formula & symmetry & method & result & lab value \\
\hline
rhombohedral trinickel diselenide & R32, #155 & PBEsol & crystal density 7.632 g/cc; average distance from each atom to its closest neighbor 2.339 Å; unit cell dimension a 5.944 Å; c 7.126 Å; ⟨d$_{NN}$⟩ (Se site, 6-fold coordination) 2.353 Å & density 7.287 g/cm³ (rhombohedral, X-ray density), a = 6.03 Å (α, heazlewoodite type, X-ray diffraction) \\
lithium hexafluoroaurate & R$\bar{3}$, #148 & r2SCAN & crystal density 5.43 g/cc; signed distance to the hull of all other phases (positive above) -121 meV/atom; cohesive energy (E$_{coh}$) 2.92 eV atom⁻¹ & - \\
KPtC$_3$Sb & P$\bar{3}$m1, #164 & r2SCAN & crystal density 5.97 g/cc; signed distance to the hull of all other phases (positive above) 53 meV/atom; cohesive energy (E$_{coh}$) 5.56 eV atom⁻¹; total DOS at the Fermi energy 0.31 per eV per atom & - \\
Sr$_2$CuO$_2$I & R$\bar{3}$m, #166 & r2SCAN+rVV10 & crystal density 4.67 g/cc; signed distance to the hull of all other phases (positive above) 35 meV/atom; cohesive energy (E$_{coh}$) 4.69 eV atom⁻¹ & - \\